Calculated properties

formula, space group, method, result
Cu₄KAsS₄, P2₁, HSE06, volume of the conventional unit cell 400.8 Å³; number of atoms in the cell 20; volume per atom 20.04 Å³
AlPdZn₂, F4̄3m, GGA-PBEsol, unit cell volume 225.1 Å³; number of formula units Z 4; volume per atom 14.07 Å³
Ga₂Al₂LuN₅, R3m, LDA, "conventional cell volume (hexagonal axes, Z = 3) 350.0 Å³; volume per atom 11.67 Å³"
tungsten dioxide, I4₁/amd, GGA-PBEsol, unit cell volume 128.4 Å³; number of atoms in the cell 12
aluminum orthoborate, C2/c, r²SCAN, cell volume (40 atoms) 320.8 Å³
ZnMgTe₂, Pmc2₁, r2SCAN+rVV10, unit-cell volume 246.0 Å³; number of formula units Z 2
beta-PbO2, P42/mnm, SevenNet-l3i5 (machine-learned potential), conventional cell volume (Z = 2) 87.99 Å³
Cd3HgSe4, Pm-3m, MS-PBEl, unit cell volume (8 atoms) 187.4 Å³
Si₂SO₃, C2, PET-OMAD-S (machine-learned potential), conventional cell volume (Z = 2) 200.0 Å³; volume per atom 16.66 Å³
Re2Al, I4/mmm, r²SCAN, volume of the conventional unit cell (6 atoms) 85.20 Å³
Ca₂Ba₃Ge₃, Cmcm, r²SCAN, unit cell volume 1086 Å³; number of atoms in the cell 32
fcc aluminum, -, GGA-PBEsol, cell volume (4 atoms) 64.59 Å³; volume per atom 16.15 Å³